Calculated properties

Compound	Space group	Case	Method	Result
CdAl4P4Se	#160	absolute temperature 300 K	r²SCAN	median speed of heat-carrying phonons along the lowest-κ direction 2.4 km s⁻¹; median relaxation time τ of the heat carriers in the most thermally resistive direction 60 ps
Na2TeO4	Pbcn	at 300 K	r²SCAN	median phonon group velocity (heat-carrying modes, κ_max direction) 1.9 km s⁻¹; median τ of heat-carrying phonons along the κ_max direction 1.0 ps
IrTe6I3	#167	absolute temperature 300 K	r²SCAN+rVV10	median phonon group velocity (heat-carrying modes, κ_max direction) 1.2 km s⁻¹; median τ of heat-carrying phonons along the κ_max direction 7.3 ps
Y2CuZnAs2O2	#115	absolute temperature 300 K	r²SCAN	median speed of heat-carrying phonons along the lowest-κ direction 2.0 km s⁻¹; median relaxation time τ of the heat carriers in the most thermally resistive direction 30 ps
α-aluminum oxyhydroxide	-	absolute temperature 300 K	r²SCAN	median speed of heat-carrying phonons along the lowest-κ direction 3.8 km s⁻¹; median relaxation time τ of the heat carriers in the most thermally resistive direction 5.8 ps
SrNb2O4	#57	absolute temperature 600 K	r²SCAN	median speed of heat-carrying phonons along the lowest-κ direction 2.9 km s⁻¹; median relaxation time τ of the heat carriers in the most thermally resistive direction 8.0 ps
K2Ag2GeS4	#70	absolute temperature 300 K	r²SCAN	median phonon group velocity (heat-carrying modes, κ_max direction) 1.3 km s⁻¹; median τ of heat-carrying phonons along the κ_max direction 2.6 ps
MgNiCo3O8	#166	absolute temperature 300 K	r²SCAN+U	median phonon group velocity (heat-carrying modes, κ_max direction) 3.5 km s⁻¹; median τ of heat-carrying phonons along the κ_max direction 12 ps
AgIrTeO6	#163	absolute temperature 600 K	r²SCAN	median phonon group velocity (heat-carrying modes, κ_max direction) 2.0 km s⁻¹; median τ of heat-carrying phonons along the κ_max direction 5.4 ps
CaTa2O6	Pnma	at 300 K	r²SCAN	median phonon group velocity (heat-carrying modes, κ_max direction) 3.2 km s⁻¹; median τ of heat-carrying phonons along the κ_max direction 5.9 ps
2H-cuprous ferrite	-	absolute temperature 600 K	r²SCAN+U	median speed of heat-carrying phonons along the lowest-κ direction 2.5 km s⁻¹; median relaxation time τ of the heat carriers in the most thermally resistive direction 11 ps
MnHfBr6	P-31c	at 300 K	r²SCAN+U+rVV10	median phonon group velocity (heat-carrying modes, κ_max direction) 1.1 km s⁻¹; median τ of heat-carrying phonons along the κ_max direction 8.9 ps